First-principles data

* MnPtTeO6 [P-31c], at 600 kelvin: r2SCAN+U frequency below which heat is carried in 100 nm grains (50%) 88 cm-1, frequency below which heat is carried in 100 nm grains (90%) 217 cm-1
* SrSiF [R-3m], at 300 kelvin: r2SCAN frequency below which heat is carried in 100 nm grains (50%) 92 cm-1, frequency below which heat is carried in 100 nm grains (90%) 210 cm-1
* HfFeIrAl [F-43m], at 600 kelvin: r2SCAN frequency below which heat is carried in 100 nm grains (50%) 92 cm-1, frequency below which heat is carried in 100 nm grains (90%) 171 cm-1
* K3LuSb2 [Ibam], at 300 kelvin: r2SCAN+rVV10 frequency below which heat is carried in 100 nm grains (50%) 28 cm-1, frequency below which heat is carried in 100 nm grains (90%) 95 cm-1
* Pb2O3 (lead sesquioxide) [R-3], at 300 kelvin: r2SCAN+rVV10 frequency below which heat is carried in 100 nm grains (50%) 43 cm-1, frequency below which heat is carried in 100 nm grains (90%) 205 cm-1
* dolomite-type CaCo(CO3)2, at 600 kelvin: r2SCAN+U frequency below which heat is carried in 100 nm grains (50%) 92 cm-1, frequency below which heat is carried in 100 nm grains (90%) 228 cm-1
* CaIn2Se4 [Cccm], at 300 K: r2SCAN+rVV10 frequency below which heat is carried in 100 nm grains (50%) 45 cm-1, frequency below which heat is carried in 100 nm grains (90%) 115 cm-1
* V2S3 [P-1], at 300 K: r2SCAN frequency below which heat is carried in 100 nm grains (50%) 63 cm-1, frequency below which heat is carried in 100 nm grains (90%) 193 cm-1
* CsRbVS3 [C2/m], at 300 kelvin: r2SCAN+rVV10 frequency below which heat is carried in 100 nm grains (50%) 32 cm-1, frequency below which heat is carried in 100 nm grains (90%) 70 cm-1
* AgCuHgSiS4 [I-4], at 300 kelvin: r2SCAN frequency below which heat is carried in 100 nm grains (50%) 31 cm-1, frequency below which heat is carried in 100 nm grains (90%) 156 cm-1
* Pr2ThS5 [Pnma], at 600 K: r2SCAN frequency below which heat is carried in 100 nm grains (50%) 45 cm-1, frequency below which heat is carried in 100 nm grains (90%) 116 cm-1
* YNb3S6 [P6_3/mcm], at 600 kelvin: r2SCAN frequency below which heat is carried in 100 nm grains (50%) 89 cm-1, frequency below which heat is carried in 100 nm grains (90%) 178 cm-1